Computed values

[r2SCAN+rVV10] a-Ga₅Ge₂₃Se₇₂ (remark: a learned potential made the glass): lattice vibrational entropy at room temperature = 4.86 k_B per atom, ZPE = 28.1 meV atom⁻¹
[r²SCAN] CaZrN₂ (R-3m): third-law entropy at 298.15 K = 72.64 J/(mol K)
[r²SCAN] Sc2MgNi (P4/mmm): energy above hull (E_hull) = 13 meV atom⁻¹, cohesive energy per atom = 3.87 eV/atom, DOS at the Fermi level = 0.73 per eV per atom, bare Sommerfeld coefficient = 6.84 mJ/(mol K²), density ρ = 3.65 g/cm^3
[PBEsol+DMFT] WC-type NbN (P-6m2), at 7.5 GPa: Sommerfeld coefficient = 0.278 mJ/(mol K²) [expt.: NbN (phase not stated) at ambient pressure: Sommerfeld coefficient 2.6 mJ/(mol K²) (low-temperature specific heat)]
[r²SCAN] Au₅Ga₂Sn₂ (C2/m): energy above hull (E_hull) = 76 meV atom⁻¹, cohesive energy per atom = 3.34 eV/atom, DOS at the Fermi level = 0.39 per eV per atom, bare Sommerfeld coefficient = 8.19 mJ/(mol K²), density ρ = 11.61 g/cm^3, ΔH_f (incl. SOC) = -0.090 eV/atom
[GGA-PBEsol] α-VIr: frequency of the lowest Γ-point optical mode (negative values denote imaginary frequencies) = 121.9 1/cm, average linear thermal expansion coefficient at room temperature = 6.809 10⁻⁶/K, overall Grueneisen parameter (T = 300 K) = 2.111, constant-pressure heat capacity at room temperature = 47.72 J/(mol K), third-law entropy at 298.15 K = 60.62 J/(mol K)
[PBEsol+DMFT] HfNi₂As₂ (I4/mmm): Sommerfeld coefficient = 6.245 mJ/(mol K²)
[PBEsol+DMFT] Rh₃Ir₅ (I-4m2): Sommerfeld coefficient = 20.136 mJ/(mol K²)
[PBEsol+DMFT] MgTi₂N (C2/m): Sommerfeld coefficient = 9.892 mJ/(mol K²)
[r²SCAN] SrPd₂InSn (P2₁/m): energy above hull (E_hull) = 0.0 meV atom⁻¹, cohesive energy per atom = 3.86 eV/atom, DOS at the Fermi level = 0.55 per eV per atom, bare Sommerfeld coefficient = 6.55 mJ/(mol K²), density ρ = 7.59 g/cm^3, ΔH_f (incl. SOC) = -0.730 eV/atom
[r²SCAN] Sr₅PdPt (P2₁/m): energy above hull (E_hull) = 53 meV atom⁻¹, cohesive energy per atom = 3.15 eV/atom, DOS at the Fermi level = 0.52 per eV per atom, bare Sommerfeld coefficient = 8.54 mJ/(mol K²), density ρ = 4.59 g/cm^3, ΔH_f (incl. SOC) = -0.451 eV/atom
[PBEsol+DMFT] ordered Hf₁.₅Ti₀.₅Ge (Fmm2): Sommerfeld coefficient = 3.771 mJ/(mol K²)
[PET-OMAD-S (machine-learned potential)] ordered In₀.₅Al₀.₅N (P3m1): third-law entropy at 298.15 K = 34.42 J/(mol K)
[PBEsol+DMFT] MoCrIr₆ (P4/mmm), -3% uniaxial strain along [100]: Sommerfeld coefficient = 42.032 mJ/(mol K²)
[r²SCAN] CuMgRhO₄ (Imma): C_V,m at 50 K = 10.5 J/(mol K), C_V,m at 100 K = 41.3 J/(mol K), C_V,m at 200 K = 99.4 J/(mol K), C_V,m at 298 K = 131.6 J/(mol K), C_V,m at 600 K = 161.7 J/(mol K), C_V,m at 1000 K = 170.1 J/(mol K)
[PBEsol+DMFT] TaNi₆Al (P4/mmm): Sommerfeld coefficient = 2.976 mJ/(mol K²)
[PBEsol+DMFT] Fe₃Si₂ (R-3m), -0.75% biaxial strain in the (0001) plane: Sommerfeld coefficient = 56.15 mJ/(mol K²)
[r²SCAN] Sr3VO6 (Cmc21): C_V,m at 50 K = 47 J/(mol K), C_V,m at 100 K = 106 J/(mol K), C_V,m at 200 K = 172 J/(mol K), C_V,m at 298 K = 202 J/(mol K), C_V,m at 600 K = 234 J/(mol K), C_V,m at 1000 K = 243 J/(mol K)
[Eliashberg theory (on r2SCAN's linear response, with PBEsol's spin-orbit correction)] δ-hafnium nitride: Sommerfeld constant from r2SCAN with any spin-orbit coupling correction included = 2.75 mJ/(mol K²), anisotropic Migdal–Eliashberg critical temperature T_c (r²SCAN, SOC-corrected where applicable) = 14.0 K, EPC constant λ = 0.97, superconducting transition temperature from isotropic Eliashberg theory = 13.3 K, superconducting gap variation across the Fermi surface (r2SCAN, SOC-corrected where applicable) = 49 %, intrinsic London penetration depth = 30 nm [expt.: Sommerfeld coefficient 2.72 mJ/(mol K²) (nearly stoichiometric composition), superconducting temperature 8.8 K (B1 (NaCl type), about 0% nonmetal vacancies)]
[PBEsol+DMFT] infinite-layer LaNiO₂: Sommerfeld coefficient = 23.496 mJ/(mol K²)
[r²SCAN] YRh2Sn (P4/mmm): cohesive energy per atom = 5.34 eV/atom, DOS at the Fermi level = 0.56 per eV per atom, bare Sommerfeld coefficient = 5.28 mJ/(mol K²), density ρ = 9.49 g/cm^3, ΔH_f (incl. SOC) = -0.774 eV/atom
[r²SCAN] Mg₈AuZn₂ (C2/m): energy above hull (E_hull) = 38 meV atom⁻¹, cohesive energy per atom = 1.99 eV/atom, DOS at the Fermi level = 0.29 per eV per atom, bare Sommerfeld coefficient = 7.5 mJ/(mol K²), density ρ = 3.99 g/cm^3, ΔH_f (incl. SOC) = -0.171 eV/atom
[r²SCAN] ScNb₂Ni₉ (P4/mmm): energy above hull (E_hull) = 64 meV atom⁻¹, cohesive energy per atom = 5.15 eV/atom, DOS at the Fermi level = 1.10 per eV per atom, bare Sommerfeld coefficient = 31.1 mJ/(mol K²), density ρ = 8.62 g/cm^3
[r²SCAN] CaVRh₂ (P4/mmm): energy above hull (E_hull) = 48 meV atom⁻¹, cohesive energy per atom = 4.78 eV/atom, DOS at the Fermi level = 0.43 per eV per atom, bare Sommerfeld coefficient = 4.04 mJ/(mol K²), density ρ = 7.44 g/cm^3